Simulation summary

According to DFT (PBEsol), CoMnSi in Pnma, orthorhombic has a total magnetic moment of 3.21 μB per formula unit.
According to DFT (r2SCAN), La3ZnBr3 in Pm-3m has a total magnetic moment of 0.00 μB per formula unit.